Calculated properties

Task: estimate the r2SCAN+U, at 300 K with vibrations result for ScCrTeO6 (P-31c).
Answer: volume at 300 K with vibrations by r2SCAN+U 11.30 Å³ per atom